Calculated properties

[CHGNet 0.3.0 (machine-learned potential)] double perovskite Sr2AlTaO6 [Fm-3m]: conventional cell volume = 486.3 Å³, number of formula units Z = 4, volume per atom = 12.16 Å³
[PET-MAD-S 1.6 (machine-learned potential)] TaPdGe [No. 186]: unit cell volume (Z = 2) = 95.74 Å³
[r2SCAN] LaMg2AuGa [No. 107]: volume of the conventional unit cell (Z = 2) = 230.4 Å³
[r2SCAN+rVV10] Zr2CuGe4 [No. 63]: volume of the unit cell = 477.4 Å³, number of atoms in the cell = 28
[Stillinger-Weber (force field)] Cd3Zn3SSe5 [No. 156]: cell volume V = 295.0 Å³, number of atoms in the cell = 12
[r2SCAN+U] MnTiO4 [No. 83]: volume of the unit cell (Z = 8) = 579.4 Å³, volume per atom = 12.07 Å³
[MS2] NaInSe2 [No. 164]: unit cell volume = 95.85 Å³, number of atoms in the cell = 4, volume per atom = 23.96 Å³
[r2SCAN+rVV10] Li2Co2Ga3 [I4/mmm]: volume of the unit cell (14 atoms) = 185.1 Å³
[r2SCAN] epsilon-hafnium(II) hydride [No. 139]: unit cell volume = 51.98 Å³, number of formula units Z = 2
[PBE] Ge5As2S5 [P3m1]: unit-cell volume (Z = 1) = 260.4 Å³
[PBEsol] ordered Sn0.125Si0.875 [No. 215]: volume of the conventional unit cell = 175.7 Å³, number of atoms in the cell = 8
[optB88-vdW] ceria (CeO2) [Fm-3m]: volume of the unit cell (12 atoms) = 163.2 Å³, volume per atom = 13.60 Å³